{"compound": "ordered YSe1.5S0.5", "space_group": "#7", "method": "DFT-r2SCAN", "unit-cell volume [Å³]": 270.2, "number of atoms in the cell": 12}
{"compound": "AsSc2Te", "space_group": "#194", "method": "DFT-PBEsol", "unit-cell volume (Z = 2) [Å³]": 176.0}
{"compound": "Sc4Zr", "space_group": "#87", "method": "DFT (LDA)", "unit-cell volume (10 atoms) [Å³]": 221.0}
{"compound": "Ba2GaLaO5", "space_group": "#14", "method": "DFT-r2SCAN", "unit-cell volume (36 atoms) [Å³]": 627.1, "volume per atom [Å³]": 17.42}
{"compound": "Co2CuAgAl4", "space_group": "C222", "method": "WC", "unit-cell volume (Z = 2) [Å³]": 207.9}
{"compound": "Se2Te", "space_group": "#1", "method": "DFT-PBE", "unit-cell volume [Å³]": 90.29, "number of formula units Z": 1}
{"compound": "K2NaCrF6", "space_group": "Fm-3m", "method": "r2SCAN+U", "unit-cell volume [Å³]": 559.2, "number of atoms in the cell": 40}
{"compound": "gallium(III) telluride", "space_group": "#109", "method": "SevenNet-l3i5 (machine-learned potential)", "unit-cell volume (20 atoms) [Å³]": 734.0}
{"compound": "Sn3Te", "space_group": "I-4", "method": "DFT-r2SCAN", "remark": "doubtful: this method may have relaxed the cell to another structure than the given one", "unit-cell volume (Z = 8) [Å³]": 1071}
{"compound": "FeGaO(PO4)", "space_group": "C2/m", "method": "DFT-r2SCAN", "unit-cell volume [Å³]": 384.3, "number of formula units Z": 4}
{"compound": "SrHgIn2Ge", "space_group": "I4mm", "method": "BEEF-vdW", "unit-cell volume (Z = 2) [Å³]": 289.6}
{"compound": "C6Nb3Ta2Ti", "space_group": "#156", "method": "MACE-MPA-0 (machine-learned potential)", "unit-cell volume (Z = 1) [Å³]": 133.7, "volume per atom [Å³]": 11.14}
{"compound": "Hf3S8Ti", "space_group": "#166", "method": "rev-vdW-DF2", "unit-cell volume (hexagonal axes) [Å³]": 786.4, "number of formula units Z": 3, "volume per atom [Å³]": 21.84}
{"compound": "BiIrO8Y2", "space_group": "#65", "method": "DFT-r2SCAN", "unit-cell volume (Z = 2) [Å³]": 328.3, "volume per atom [Å³]": 13.68}
{"compound": "Sc5AlN6", "space_group": "R3", "method": "MACE-MPA-0 (machine-learned potential)", "remark": "doubtful", "unit-cell volume (hexagonal axes) [Å³]": 463.9, "number of formula units Z": 3}
{"compound": "BaZnGa2Al", "space_group": "I-4m2", "method": "DFT-r2SCAN", "unit-cell volume [Å³]": 221.0, "number of formula units Z": 2}
{"compound": "alpha-titanium nitride iodide", "space_group": "#59", "method": "PBE+D3(BJ)", "unit-cell volume [Å³]": 122.6, "number of atoms in the cell": 6}
{"compound": "C3MoN3Ti4V", "space_group": "#160", "method": "DFT-r2SCAN", "unit-cell volume (hexagonal axes, 36 atoms) [Å³]": 347.0}
{"compound": "As2InNaO7", "space_group": "#5", "method": "DFT-PBEsol", "unit-cell volume (22 atoms) [Å³]": 293.6}
{"compound": "V5MoRu2", "space_group": "I4/mmm", "method": "DFT-r2SCAN", "unit-cell volume (16 atoms) [Å³]": 215.5, "volume per atom [Å³]": 13.47}
{"compound": "Al5Cu", "space_group": "#123", "method": "DFT-r2SCAN", "unit-cell volume (6 atoms) [Å³]": 90.24, "volume per atom [Å³]": 15.04}
{"compound": "Zr2Tc", "space_group": "Cmcm", "method": "DFT-r2SCAN", "unit-cell volume [Å³]": 235.3, "number of formula units Z": 4, "volume per atom [Å³]": 19.61}
{"compound": "Mg4SSe2Te", "space_group": "#5", "method": "DFT-PBEsol", "unit-cell volume [Å³]": 1286, "number of formula units Z": 6}
{"compound": "AlGa4La2Zn3", "space_group": "#115", "method": "DFT-r2SCAN", "unit-cell volume [Å³]": 196.4, "number of formula units Z": 1}